First-principles data

## CaLaPd2Ge4 in Amm2
r²SCAN results
energy above the hull (EAH): 40 meV per atom
cohesive energy E<sub>c</sub>: 4.47 eV/atom
D(E<sub>F</sub>): 0.38 per eV per atom
unenhanced Sommerfeld coefficient γ: 7.12 mJ/(mol K²)
density ρ: 6.82 g/cm^3

## rhombohedral ScZr<sub>2</sub>Zn<sub>9</sub> in R-3m
r²SCAN results
energy above the hull (EAH): 11 meV per atom
cohesive energy E<sub>c</sub>: 2.71 eV/atom
D(E<sub>F</sub>): 0.44 per eV per atom
unenhanced Sommerfeld coefficient γ: 12.4 mJ/(mol K²)
density ρ: 7.02 g/cm^3

## monoclinic Hf<sub>2</sub>CoGa in P2<sub>1</sub>/m
r²SCAN results
energy above the hull (EAH): 82 meV per atom
cohesive energy E<sub>c</sub>: 5.50 eV/atom
D(E<sub>F</sub>): 0.50 per eV per atom
unenhanced Sommerfeld coefficient γ: 4.76 mJ/(mol K²)
density ρ: 11.65 g/cm^3
formation energy per atom including spin-orbit coupling: -0.431 eV/atom

## NaSr3PtO6 in R-3c
r²SCAN results
energy above the hull (EAH): 0.0 meV per atom
cohesive energy E<sub>c</sub>: 4.87 eV/atom
D(E<sub>F</sub>): 0.42 per eV per atom
unenhanced Sommerfeld coefficient γ: 10.9 mJ/(mol K²)
density ρ: 6.20 g/cm^3
formation energy per atom including spin-orbit coupling: -2.237 eV/atom

## orthorhombic V<sub>12</sub>WGe<sub>3</sub> in Pmmm
r²SCAN results
energy above the hull (EAH): 10 meV per atom
cohesive energy E<sub>c</sub>: 5.02 eV/atom
D(E<sub>F</sub>): 0.99 per eV per atom
unenhanced Sommerfeld coefficient γ: 37.4 mJ/(mol K²)
density ρ: 7.80 g/cm^3
formation energy per atom including spin-orbit coupling: -0.291 eV/atom

## monoclinic La<sub>2</sub>VN<sub>3</sub> in C2/c
r²SCAN results
energy above the hull (EAH): 0.0 meV per atom
cohesive energy E<sub>c</sub>: 5.99 eV/atom
D(E<sub>F</sub>): 0.30 per eV per atom
unenhanced Sommerfeld coefficient γ: 4.26 mJ/(mol K²)
density ρ: 6.74 g/cm^3

## tetragonal Rh<sub>3</sub>In in I4/mmm
r²SCAN results
energy above the hull (EAH): 44 meV per atom
cohesive energy E<sub>c</sub>: 4.89 eV/atom
D(E<sub>F</sub>): 0.79 per eV per atom
unenhanced Sommerfeld coefficient γ: 7.48 mJ/(mol K²)
density ρ: 11.67 g/cm^3

## tetragonal Ba<sub>2</sub>Ag<sub>3</sub>AuSb<sub>4</sub> in P-4m2
r2SCAN+rVV10 results
energy above the hull (EAH): 24 meV per atom
cohesive energy E<sub>c</sub>: 3.48 eV/atom
D(E<sub>F</sub>): 0.34 per eV per atom
unenhanced Sommerfeld coefficient γ: 7.9 mJ/(mol K²)
density ρ: 7.98 g/cm^3
formation energy per atom including spin-orbit coupling: -0.587 eV/atom